crystal; space group; functional; remark; total spin moment [μB/formula unit]
Rh₅Co₂Mg₄P₆; I4/mmm; r2SCAN; -; 0.00
Ru₃Si; P2₁/m; r2SCAN; the magnetic order is undecided; 0.07
LiFe2Pt9; P4/mmm; r2SCAN; -; 9.01
Ta₃Se₂; I4/mmm; rev-vdW-DF2; -; 0.00
Hg₃Se₂Br₂; P-4m2; r2SCAN+rVV10; -; 0.00
PbNiCe; F-43m; r2SCAN; -; 0.00
BeBC₃N₃; R3m; r2SCAN; -; 0.00
AgZn₂O₄B; P2₁/c; r2SCAN; -; 0.00